formula	symmetry	functional	result
MgFeGe	P4/nmm	r2SCAN	energy above the ground-state hull 43 meV/atom; E_coh 3.58 eV/atom; density of states at the Fermi level 0.41 per eV per atom; unrenormalised electronic heat capacity coefficient 2.91 mJ/(mol K²); D_calc 5.28 g/cm³
CuY6Te2	P-62m	r2SCAN+rVV10	energy above the ground-state hull 21 meV/atom; E_coh 4.66 eV/atom; density of states at the Fermi level 0.78 per eV per atom; unrenormalised electronic heat capacity coefficient 16.56 mJ/(mol K²); D_calc 5.86 g/cm³; energy of formation including the spin-orbit interaction -0.749 eV/atom
PaAg2Br8	C2/m	r2SCAN+rVV10	energy above the ground-state hull 54 meV/atom; E_coh 3.26 eV/atom; density of states at the Fermi level 0.17 per eV per atom; unrenormalised electronic heat capacity coefficient 4.3 mJ/(mol K²); D_calc 4.98 g/cm³; energy of formation including the spin-orbit interaction -0.983 eV/atom
CoCrZr	Amm2	r2SCAN	energy above the ground-state hull 182 meV/atom; E_coh 4.66 eV/atom; density of states at the Fermi level 0.84 per eV per atom; unrenormalised electronic heat capacity coefficient 5.94 mJ/(mol K²); D_calc 7.49 g/cm³
ZnNi9Sc2	P4/mmm	r2SCAN	energy above the ground-state hull 52 meV/atom; E_coh 4.56 eV/atom; density of states at the Fermi level 0.63 per eV per atom; unrenormalised electronic heat capacity coefficient 17.8 mJ/(mol K²); D_calc 7.92 g/cm³
Cu3La4Sb8	P-4m2	r2SCAN+rVV10	energy above the ground-state hull 3 meV/atom; E_coh 4.33 eV/atom; density of states at the Fermi level 0.33 per eV per atom; unrenormalised electronic heat capacity coefficient 11.9 mJ/(mol K²); D_calc 7.31 g/cm³; energy of formation including the spin-orbit interaction -0.885 eV/atom
W5VTa2	I4/mmm	r2SCAN	energy above the ground-state hull 49 meV/atom; E_coh 7.62 eV/atom; density of states at the Fermi level 0.47 per eV per atom; unrenormalised electronic heat capacity coefficient 8.88 mJ/(mol K²); D_calc 17.28 g/cm³; energy of formation including the spin-orbit interaction -0.064 eV/atom
Pt2Li3P	I4_1/amd	r2SCAN	energy above the ground-state hull 0.0 meV/atom; E_coh 4.02 eV/atom; density of states at the Fermi level 0.22 per eV per atom; unrenormalised electronic heat capacity coefficient 3.12 mJ/(mol K²); D_calc 9.66 g/cm³; energy of formation including the spin-orbit interaction -0.751 eV/atom
SnNiY2	P2_1/m	r2SCAN	energy above the ground-state hull 74 meV/atom; E_coh 4.66 eV/atom; density of states at the Fermi level 0.36 per eV per atom; unrenormalised electronic heat capacity coefficient 3.40 mJ/(mol K²); D_calc 6.11 g/cm³; energy of formation including the spin-orbit interaction -0.622 eV/atom
AuPtBa2As2	P-6m2	r2SCAN+rVV10	energy above the ground-state hull 12 meV/atom; E_coh 4.52 eV/atom; density of states at the Fermi level 0.26 per eV per atom; unrenormalised electronic heat capacity coefficient 3.66 mJ/(mol K²); D_calc 8.58 g/cm³; energy of formation including the spin-orbit interaction -1.089 eV/atom
AlZnAg2	Pmm2	r2SCAN	energy above the ground-state hull 27 meV/atom; E_coh 2.72 eV/atom; density of states at the Fermi level 0.26 per eV per atom; unrenormalised electronic heat capacity coefficient 2.48 mJ/(mol K²); D_calc 7.97 g/cm³
RuMnVGe	F-43m	r2SCAN	energy above the ground-state hull 76 meV/atom; E_coh 4.81 eV/atom; density of states at the Fermi level 0.14 per eV per atom; unrenormalised electronic heat capacity coefficient 1.32 mJ/(mol K²); D_calc 9.27 g/cm³
CrLa2BaN4	Cmcm	r2SCAN	energy above the ground-state hull 90 meV/atom; E_coh 5.24 eV/atom; density of states at the Fermi level 0.17 per eV per atom; unrenormalised electronic heat capacity coefficient 3.20 mJ/(mol K²); D_calc 6.16 g/cm³
PdMn3P2	Pmc2_1	r2SCAN	energy above the ground-state hull 0.0 meV/atom; E_coh 4.01 eV/atom; density of states at the Fermi level 0.10 per eV per atom; unrenormalised electronic heat capacity coefficient 1.44 mJ/(mol K²); D_calc 6.51 g/cm³
SnInMo	Fddd	r2SCAN	energy above the ground-state hull 103 meV/atom; E_coh 3.69 eV/atom; density of states at the Fermi level 0.48 per eV per atom; unrenormalised electronic heat capacity coefficient 3.42 mJ/(mol K²); D_calc 8.58 g/cm³; energy of formation including the spin-orbit interaction 0.077 eV/atom
CuMn3(PO4)4	Pm	r2SCAN+U	energy above the ground-state hull 32 meV/atom; density of states at the Fermi level 0.09 per eV per atom; unrenormalised electronic heat capacity coefficient 5.0 mJ/(mol K²); D_calc 3.78 g/cm³
Np3MgRb3S8	C2/m	r2SCAN+rVV10	energy above the ground-state hull 28 meV/atom; E_coh 4.70 eV/atom; density of states at the Fermi level 0.22 per eV per atom; unrenormalised electronic heat capacity coefficient 7.7 mJ/(mol K²); D_calc 4.84 g/cm³; energy of formation including the spin-orbit interaction -1.766 eV/atom
Ca2ZrNbN4	P2/m	r2SCAN	energy above the ground-state hull 15 meV/atom; E_coh 6.00 eV/atom; density of states at the Fermi level 0.22 per eV per atom; unrenormalised electronic heat capacity coefficient 4.16 mJ/(mol K²); D_calc 5.26 g/cm³
CaInGe	P-62m	r2SCAN	energy above the ground-state hull 63 meV/atom; E_coh 3.30 eV/atom; density of states at the Fermi level 0.37 per eV per atom; unrenormalised electronic heat capacity coefficient 2.64 mJ/(mol K²); D_calc 5.14 g/cm³
Al15Mg2Sr2	R-3m	r2SCAN	energy above the ground-state hull 27 meV/atom; E_coh 3.32 eV/atom; density of states at the Fermi level 0.34 per eV per atom; unrenormalised electronic heat capacity coefficient 15.2 mJ/(mol K²); D_calc 2.83 g/cm³
Zn5Ag12Sr2	R-3m	r2SCAN	energy above the ground-state hull 24 meV/atom; E_coh 2.52 eV/atom; density of states at the Fermi level 0.34 per eV per atom; unrenormalised electronic heat capacity coefficient 15.4 mJ/(mol K²); D_calc 8.26 g/cm³
Zn5Ni6Y3	Immm	r2SCAN	energy above the ground-state hull 29 meV/atom; E_coh 3.79 eV/atom; density of states at the Fermi level 0.62 per eV per atom; unrenormalised electronic heat capacity coefficient 20.3 mJ/(mol K²); D_calc 7.24 g/cm³
AgPt6Sb	Fm-3m	r2SCAN	energy above the ground-state hull 32 meV/atom; E_coh 5.06 eV/atom; density of states at the Fermi level 0.64 per eV per atom; unrenormalised electronic heat capacity coefficient 12.08 mJ/(mol K²); D_calc 18.09 g/cm³; energy of formation including the spin-orbit interaction -0.093 eV/atom
Au6AgCuBa2	C2/m	r2SCAN	energy above the ground-state hull 73 meV/atom; E_coh 3.59 eV/atom; density of states at the Fermi level 0.32 per eV per atom; unrenormalised electronic heat capacity coefficient 7.5 mJ/(mol K²); D_calc 11.03 g/cm³; energy of formation including the spin-orbit interaction -0.449 eV/atom
La3ZnN	P4/mbm	r2SCAN+rVV10	energy above the ground-state hull 38 meV/atom; E_coh 4.61 eV/atom; density of states at the Fermi level 0.81 per eV per atom; unrenormalised electronic heat capacity coefficient 9.60 mJ/(mol K²); D_calc 6.45 g/cm³
Co5Mn	P4/mmm	r2SCAN	energy above the ground-state hull 6 meV/atom; E_coh 4.55 eV/atom; density of states at the Fermi level 0.93 per eV per atom; unrenormalised electronic heat capacity coefficient 13.20 mJ/(mol K²); D_calc 8.52 g/cm³
AuSc2Si	Amm2	r2SCAN	energy above the ground-state hull 28 meV/atom; E_coh 4.87 eV/atom; density of states at the Fermi level 0.32 per eV per atom; unrenormalised electronic heat capacity coefficient 3.00 mJ/(mol K²); D_calc 6.68 g/cm³; energy of formation including the spin-orbit interaction -0.864 eV/atom
TbNi2B2C	I4/mmm	r2SCAN	energy above the ground-state hull 0.0 meV/atom; density of states at the Fermi level 0.51 per eV per atom; unrenormalised electronic heat capacity coefficient 7.20 mJ/(mol K²); D_calc 7.96 g/cm³
La4MgZn	P4/mmm	r2SCAN	energy above the ground-state hull 6 meV/atom; E_coh 3.31 eV/atom; density of states at the Fermi level 0.66 per eV per atom; unrenormalised electronic heat capacity coefficient 9.30 mJ/(mol K²); D_calc 5.58 g/cm³
GaRh4Ni4	I4/mmm	r2SCAN	energy above the ground-state hull 87 meV/atom; E_coh 4.90 eV/atom; density of states at the Fermi level 1.26 per eV per atom; unrenormalised electronic heat capacity coefficient 26.73 mJ/(mol K²); D_calc 10.65 g/cm³
Zr4Co3Cu	Pmm2	r2SCAN	energy above the ground-state hull 66 meV/atom; E_coh 5.32 eV/atom; density of states at the Fermi level 0.79 per eV per atom; unrenormalised electronic heat capacity coefficient 14.80 mJ/(mol K²); D_calc 7.55 g/cm³
Al2W	Cmcm	r2SCAN	energy above the ground-state hull 53 meV/atom; E_coh 5.18 eV/atom; density of states at the Fermi level 0.25 per eV per atom; unrenormalised electronic heat capacity coefficient 1.77 mJ/(mol K²); D_calc 8.77 g/cm³; energy of formation including the spin-orbit interaction -0.115 eV/atom